Calculated properties

With SevenNet-0 (machine-learned potential), we obtain for Mn2IrN [P-6m2] an E_form of -0.15 eV per atom.
Calculations on Cs4TlI5 [I4] with HSE06 yield a calculated smallest valence-to-conduction band separation at the same k-point of 4.30 eV, a calculated E_g (with SOC) of 3.84 eV and a calculated lowest direct bandgap including spin-orbit interaction of 3.84 eV.